Computed values

[r²SCAN] tetragonal TaCrPt6 in P4/mmm: mean Bader charge on tantalum atoms = 1.88 e, mean Bader charge on chromium atoms = 1.11 e, mean Bader charge on platinum atoms = -0.50 e
[HSE06 with r²SCAN's spin-orbit shift] vertical BiOCl/SnSb2Te4 heterostructure of monolayers: theoretical band gap of the bottom layer = 0.585 eV, theoretical band gap of the top layer = 3.51 eV